Computed values

Formula & Symmetry & Method & Formation enthalpy [eV/atom] \\
\hline
AlNiIrNb & F4̄3m, No. 216 & HSE06 & -0.64 \\
NaMoSi2O6 & C2/c & r2SCAN+U & -2.62 \\